Simulation summary

| compound | space group | functional | result |
|---|---|---|---|
| KAgHfTe3 | P21/m, monoclinic | r2SCAN+rVV10 | VBM-referenced center of mass of the occupied Te 5s partial DOS -11.24 eV; number of electrons in occupied 5p states per Te atom 4.7; VBM-referenced center of mass of the occupied Te 5p partial DOS -2.70 eV |
| RbTl2BiBr6 | R3, rhombohedral | r2SCAN+rVV10 | VBM-referenced center of mass of the occupied Bi 6s partial DOS -9.33 eV; number of electrons in occupied 6p states per Bi atom 2.0; number of electrons in occupied 4p states per Br atom 5.4; VBM-referenced center of mass of the occupied Br 4p partial DOS -1.37 eV |